compound & symmetry & functional & result \\
\hline
GaAlO3 & R-3 & TM & volume of the unit cell (hexagonal axes, 30 atoms) 275.3 Å³ \\
CoTiNi2Ge4 & Pm & DFT (PBEsol) & unit cell volume 112.3 Å³; number of atoms in the cell 8 \\
triclinic Sn$_{4}$SiCGe$_{4}$ & P1, #1 & DFT (PBEsol) & volume of the unit cell 237.2 Å³; number of atoms in the cell 10 \\
tetragonal BaFeCoP$_{2}$ & I$\bar{4}$m2, #119 & hybrid DFT (HSE06) & volume of the conventional unit cell (10 atoms) 172.6 Å³ \\
orthorhombic LaIrPt & Imma, #74 & DFT (r2SCAN) & conventional cell volume 271.9 Å³; number of atoms in the cell 12 \\
monoclinic Pt$_{3}$PdGeSi$_{3}$ & Pm, #6 & PET-OMat-S (machine-learned potential) & volume of the unit cell (8 atoms) 125.2 Å³ \\
SbAl3As4 & P-43m & GFN1-xTB (tight binding) & unit cell volume 189.8 Å³; number of atoms in the cell 8 \\
orthorhombic KTlSe$_{3}$ & Cmc2$_{1}$, #36 & DFT-LDA & unit cell volume (Z = 4) 537.8 Å³; volume per atom 26.89 Å³ \\
BaSrSb2As2 & Pm & r2SCAN+rVV10 & unit cell volume (6 atoms) 182.2 Å³ \\
trigonal HfZr$_{2}$N$_{3}$ & P$\bar{3}$m1, #164 & PET-OMat-S (machine-learned potential) & unit cell volume (Z = 1) 71.89 Å³; volume per atom 11.98 Å³ \\
PbTiO3 & P21/m & r2SCAN+D3(BJ) & unit cell volume 135.6 Å³; number of formula units Z 2 \\
hexagonal LuHAt$_{2}$ & P6$_{3}$/mmc, #194 & rVV10 & volume of the unit cell 222.2 Å³; number of atoms in the cell 8 \\